Computed values

TaSiC2 (P3m1, trigonal) was studied in LDA, where its unit cell volume equals 47.75 Å³ and its number of formula units Z equals 1.